r2SCAN meta-GGA predicts that Lu5NiPb3 (P63/mcm) has a bulk modulus of 66 GPa. r2SCAN meta-GGA gives SnFe₂Ba₃O₉ (P3̄m1) a mean-field ordering temperature of 734 K, a Weiss constant θ of 734 K and a magnon bandwidth W of 194 meV. r2SCAN meta-GGA gives TiFeRuSn (F-43m) a splitting between the top valence band and the next same-spin band of 0.00 eV. r2SCAN meta-GGA predicts that Bi₃Zn₄Ba₂P (C222) (under biaxial strain of +3% in the (001) plane) has an average of the two in-plane principal stresses (tension taken as positive) of 2.193 GPa. r2SCAN meta-GGA gives FrSr(BH4)3 (P21212) a convex hull distance ΔE_hull of 0.0 meV/atom, a ρ of 2.96 g/cm³ and a formation energy per atom including spin-orbit coupling of -0.453 eV/atom. r²SCAN+rVV10 gives AlSb₂Se₂Cl₄ (P1̄) an electron band mass of 1.40 m_e. r²SCAN+SOC gives ReTi₂B₂ (P4/mbm) (remark: The undoped crystal's own electrons and holes change the coefficient by 10 μV/K or more up to 10²¹ per cm³ at 300 K, up to 10²¹ at 600 K and up to 10²¹ at 900 K, and the second set's often at heavier doping and lower temperature too. Those values hang on the overlap, and on giving electrons and holes the same relaxation time. r2SCAN can close a real gap. HSE06 gives these bands no gap) an intrinsic thermopower at 300 K of 3 uV/K, an intrinsic thermopower at 600 K of 6 uV/K and an intrinsic thermopower at 900 K of 11 uV/K. WC predicts that Al₅GaN₃As₃ (P3m1) has a calculated energy gap of 0.0 eV. r²SCAN+rVV10 gives La₄BaS₅ (C2/m) an unscreened free-carrier plasma energy ħω_p of 4.24 eV, an unscreened plasma energy (minimum over polarisation directions) of 3.67 eV, a lowest bulk plasmon energy of 2.07 eV, an optical transparency window width ΔE above the plasmon of 0.00 eV, a negative of the ratio of the real to the imaginary part of the permittivity at 633 nm of 0.65 and a solar-weighted absorptance of an optically thick sample of 44 %. an optimally tuned hybrid with spin-orbit coupling gives Ag2HgSiSe4 (I-42m) a calculated energy gap of 1.2 eV. r²SCAN+rVV10 predicts that Ti(0001) covered by Sc₂C(0001) has a work of interfacial separation of 3.26 J/m², a shortest interatomic distance across the interface of 2.93 Å and a contact potential across the interface of -0.46 eV. Experimentally, ZnS (phase not stated) has a bulk modulus of 76.9 GPa. r2SCAN meta-GGA predicts that ZnS (P63mc) has a pressure coefficient of the highest-frequency mode of 4.8 cm-1/GPa, a mode Grüneisen parameter γ of the highest optical phonon of 1.11, a minimum mode Grüneisen parameter for frequencies at or above 50 cm-1 of -1.1 and a bulk modulus of 79 GPa.